We ran DFT-r2SCAN on TiRhCu2 (I4/mmm) (remark: doubtful: differences from other cells or methods may come from unequal k-meshes, smearings or other settings) and found that its lowest ω_opt(Γ) (< 0 if imaginary) is 160.9 cm-1.

We ran r2SCAN+rVV10 on Ga2GeTe4 (Cm) and found that its heat of formation is -0.24 eV atom⁻¹.

We ran r2SCAN+SOC on KTl3F6 (P21/c) and found that its r2SCAN Eg w/ SOC is 3.44 eV.

We ran DFT-r2SCAN on LaBO3 (R3m) and found that its me* in the ab plane is 4.3 m_e and its electron mass parallel to the c-axis is 1.5 m_e.

We ran HSE06+SOC on free carriers (electrons) in SrCuSb (P63/mmc) and found that its thermoelectric power (TEP) at 900 K with doping of 1e+18 per cubic centimetre is 53 μV/K, its thermoelectric power (TEP) at 900 K with doping of 1e+19 per cubic centimetre is -1 μV/K, its thermoelectric power (TEP) at 900 K with doping of 1e+20 per cubic centimetre is -298 μV/K and its thermoelectric power (TEP) at 900 K with doping of 1e+21 per cubic centimetre is -193 μV/K.

When the (310) surface of cubic SrMoO3 (Pm-3m) (ending in Sr (out of SrMoO) over half a plane of O and SrMoO) is calculated with DFT-r2SCAN, the vacuum work function is 2.28 eV.

We ran DFT-HSE06 on TlMgAlI2Br4 (C2) and found that its computed min. direct gap is 3.955 eV.

We ran r2SCAN+U on Al3CrO6 (R3) and found that its heat of formation is -3.13 eV atom⁻¹.

When AgF(10-10) surface (P63/mmc) (terminated by half a layer of F over Ag) is calculated with DFT-r2SCAN, the mean tensile surface stress (τ11 + τ22)/2 is 0.5 N/m.

When Nb4Co5Sb5 (I-4) is calculated with DFT-r2SCAN, the electric field gradient (EFG) Vzz at niobium nuclei is -1.04 ×10²¹ V/m², the EFG asymmetry parameter η at the Nb site is 0.53, the magnitude of e²qQ/h at the Nb site is 8.08 MHz and the highest pure quadrupole resonance frequency of niobium is 1.32 MHz.

When Sc2O (I41/amd) is calculated with DFT-r2SCAN, the nearest-neighbour bond length d(Sc–O) is 2.19 Å.

We ran DD-r2SCANH with spin-orbit coupling on RbBaP (Pbcn) and found that its energy by which the lowest direct gap exceeds the band gap with the DD-r2SCANH functional is 0.07 eV.